Computed values

We ran r2SCAN+rVV10 on C$_7$H$_6$N$_4$ [P2$_1$/c, no. 14] and found that its average electron effective mass is 5.00 mₑ.
We ran TPSS on Li$_2$BaNb$_2$O$_7$ [I4/mmm, no. 139] and found that its average electron effective mass is 0.40 mₑ.
When C12H10ClFN2O2 [P-1] is calculated with r2SCAN+rVV10, the average electron effective mass is 6.40 mₑ.
When RbNaPuO$_3$ [P2$_1$/m, no. 11] is calculated with r²SCAN, the average electron effective mass is 38.00 mₑ.
We ran r2SCAN+D4 on Mg$_4$ZnO$_5$ [R3m, no. 160] and found that its average electron effective mass is 0.35 mₑ.
When GdOH [R$\bar{3}$m, no. 166] (biaxially strained by -1.5% in the (0001) plane) is calculated with PBEsol+SOC (remark: doubtful), the average electron effective mass is 6.98 mₑ.
We ran r2SCAN+U on Sr$_3$MnSn$_2$O$_9$ [P$\bar{3}$m1, no. 164] and found that its average electron effective mass is 0.62 mₑ.
When In$_2$Sn$_2$S$_5$ [C2/m, no. 12] is calculated with r2SCAN+rVV10, the average electron effective mass is 0.42 mₑ.
We ran r²SCAN on C$_{12}$H$_{12}$N$_2$Te$_2$ [P$\bar{1}$, no. 2] (pressurized to 4 GPa) and found that its average electron effective mass is 0.81 mₑ.
We ran TM on Hf$_2$Sn$_2$Se$_5$S$_3$ [Cm, no. 8] (remark: doubtful) and found that its average electron effective mass is 0.53 mₑ.
When C5H4Br2S4 [P21/c] is calculated with r2SCAN+rVV10, the average electron effective mass is 7.70 mₑ.
When LaHfSbO6 [P312] is calculated with SCAN, the average electron effective mass is 0.54 mₑ.